Task: estimate the r2SCAN+D3(BJ) result for the P_S defect in In3Se2S (C2/m) (1/6 substitution).
Answer: avg. dopant–NN distance (3 neighbors) 2.576 Å